compound; symmetry; method; calculated band gap E_g [eV]
MgGa₂S₄; C2/c; r2SCANh; 3.31